compound & space group & theory & result \\
\hline
Nb4SnB2As & P-6m2 & DFT-r2SCAN & electrons per atom (filled shells, Nb 4d) 4.2; band centre from the Fermi level (filled shells, Nb 4d) -2.87 eV; electrons per atom (filled shells, Sn 5s) 1.4; band centre from the Fermi level (filled shells, Sn 5s) -7.85 eV; electrons per atom (filled shells, Sn 5p) 2.6; band centre from the Fermi level (filled shells, Sn 5p) -3.28 eV \\
CsHS3 & P21 & r²SCAN+rVV10 & electrons per atom (filled shells, Cs 5p) 6.0; band centre from the valence band top (filled shells, Cs 5p) -8.04 eV; electrons per atom (filled shells, H 1s) 0.6; band centre from the valence band top (filled shells, H 1s) -6.32 eV; electrons per atom (filled shells, S 3p) 4.4; band centre from the valence band top (filled shells, S 3p) -3.29 eV \\
Ga3LaSr & Cmcm & DFT-r2SCAN & electrons per atom (filled shells, La 5d) 1.9; band centre from the Fermi level (filled shells, La 5d) -1.71 eV; electrons per atom (filled shells, La 4f) 0.1; band centre from the Fermi level (filled shells, La 4f) -1.33 eV; electrons per atom (filled shells, Ga 4s) 1.1; band centre from the Fermi level (filled shells, Ga 4s) -6.25 eV \\
AgFeOSe & P4/nmm & DFT-r2SCAN & electrons per atom (filled shells, Se 4p) 4.8; band centre from the valence band top (filled shells, Se 4p) -3.40 eV \\